Compound  Space group  System  Theory  Remark  Result
Ba20Ta8O39  C2, No. 5  -  r2SCAN  -  B_0 96 GPa
BaSeS3  P21/m, No. 11  -  r2SCAN with spin–orbit coupling  -  VB spin splitting 0.00 meV; spin-splitting coefficient α_VB 0.00 eV Å; CB spin splitting 0.00 meV; coefficient α of the linear-in-k spin splitting in the conduction band 0.00 eV Å
ScNb2B6  P6/mmm, No. 191  -  HSEsol  without LO-TO splitting  highest optical phonon frequency at Γ 857 1/cm
Mo2IrSi3  P4/mmm, No. 123  +2% biaxial strain in the (110) plane  PET-OMat-S (machine-learned potential)  -  E_strain 8.952 meV atom⁻¹; average of the two in-plane principal stresses (tension taken as positive) 4.837 GPa
tetragonal RbAgO(110)/triclinic HfZrO4(001) [baddeleyite (001)]  -  -  r2SCAN+rVV10  -  work of interfacial separation 0.74 J/m2; shortest film–substrate distance 2.11 Å; interface dipole potential -3.71 eV
Y2Pd5Au  I4/mmm, No. 139  -  r2SCAN  -  heat of formation -0.90 eV per atom
LaTiSb2  P4/nmm, No. 129  -  r2SCAN+rVV10  -  elastic stiffness C11 118 GPa; elastic stiffness C12 64.7 GPa; elastic stiffness C13 43.1 GPa; elastic stiffness C33 122 GPa; elastic stiffness C44 46.9 GPa; elastic stiffness C66 64.7 GPa
cubic Y2O3  -  (Al_Y–Zr_Y) defect complex  r2SCAN  -  E(+2/+1) - E_VBM 0.04 eV; E(+1/0) - E_VBM 4.26 eV; E(0/-1) - E_VBM 4.54 eV